Formula & Symmetry & System & Method & Remark & Result \\
\hline
B3AsO6 & Cc & - & r²SCAN+rVV10 & - & volume 11.6 Å³/atom \\
non-crystalline tantalum-oxygen (28.6 at.% Ta and 71.4 at.% O) & - & Mg in an interstitial position, mean over sites & HSE & this method missed its lab check; a learned potential made the glass; only 1 of 6 sites gave a value & vertical level above valence band (charge +1 to +2) 3.47 eV; vertical level below conduction band (charge +1 to +2) 1.41 eV \\